Simulation summary

IrFe3N (Pm-3m) by GGA-PBEsol => total magnetic moment 7.04 μB per formula unit
Mo2NbTiO6 (R3) by r²SCAN (remark: another spin order may be lower) => total magnetic moment 3.00 μB per formula unit
TaFe2S3 (P2_1/m) by r2SCAN+rVV10 => total magnetic moment 4.95 μB per formula unit
Hf16Ni31InAl16 (I-43m) by r²SCAN => total magnetic moment 0.00 μB per formula unit